Calculated properties

At the GGA-PBE level, In$_{8}$S$_{6}$SeTe (Cm) shows a unit cell volume of 892.6 Å³ and a number of formula units Z of 2.